Simulation summary

r²SCAN run on Y3VAl12C12 (P-3m1) finished: total spin moment = 0.00 μB/formula unit
PBEsol run on CoTi2S4 (Fd-3m) (remark: the magnetic order is undecided) finished: net magnetic moment = 1.10 μB per formula unit
r²SCAN+rVV10 run on elpasolite K₂NaAlH₆ finished: total magnetic moment = 0.00 μB per formula unit
r²SCAN run on trigonal Ti₃MoAl₂ (P3̄m1, #164) finished: magnetic moment = 0.00 μB/formula unit
PBE run on monoclinic Nb₃Co₅Ni₃ (Cm, #8) (remark: another spin order may be lower) finished: total spin moment = 2.65 μB/formula unit
r²SCAN run on cubic Si₁₆C₁₅N (I4̄3m, #217) finished: total magnetic moment = 0.00 μB per formula unit
r²SCAN run on orthorhombic La₃Mn₂N₅ (Immm, #71) (remark: not the ground state) finished: total magnetic moment per formula unit = 6.00 μB
r²SCAN+rVV10 run on trigonal NaBi₄S₇ (P3̄m1, #164) (remark: the magnetic order is undecided) finished: magnetic moment per formula unit = 0.70 μB
r²SCAN run on CsCl-type CoHf finished: net magnetic moment per f.u. = 0.97 μB
r²SCAN0 run on monoclinic Rb₃TaO₃(O₂) (P2₁/c, #14) finished: net magnetic moment = 0.00 μB per formula unit
r²SCAN run on Sr4AuZn3 (P4/mmm) finished: magnetic moment = 0.00 μB/formula unit
PBE run on monoclinic Mg₇Ni₈Al₃ (C2/m, #12) finished: total spin moment = 0.00 μB per formula unit